First-principles data

NiGe2P3 (space group Cm, #8) by PET-OMat-S (machine-learned potential) → unit cell volume (24 atoms) 456.8 Å³